Calculated properties

## AuInSn (#129)
MS0 results
cell volume V (Z = 2): 134.1 Å³
volume per atom: 22.35 Å³

## Sr2LuNbO6 (#12)
DFT-PBEsol results
cell volume V: 273.1 Å³
number of formula units Z: 2

## TiSiP (#129)
GAM results
cell volume V (Z = 2): 79.77 Å³
volume per atom: 13.30 Å³

## Ba2I3Br (#164)
DFT-r2SCAN results
cell volume V: 241.5 Å³
number of formula units Z: 1

## ZrNi5B2 (#71)
DFT-r2SCAN results
cell volume V (16 atoms): 167.0 Å³

## Co2InAlO6 (#14)
r2SCAN+U results
cell volume V: 421.2 Å³
number of formula units Z: 4

## Tl2RuCl2Br4 (#12)
PET-OMat-S (machine-learned potential) results
cell volume V (Z = 2): 553.2 Å³

## ordered CdS0.75Te0.25 (#65)
DFT-PBEsol results
cell volume V (16 atoms): 345.9 Å³

## MnCo2 (#227)
MACE-MPA-0 (machine-learned potential) results
cell volume V: 289.5 Å³
number of formula units Z: 8

## YZrCo3Al (#160)
DFT-HSE06 results
cell volume V (hexagonal axes): 269.9 Å³
number of formula units Z: 3

## BaMoS3 (#11)
DFT-r2SCAN results
cell volume V (Z = 8): 1079 Å³

## SnMoS4 (#160)
r2SCAN+rVV10 results
cell volume V (hexagonal axes, Z = 3): 364.7 Å³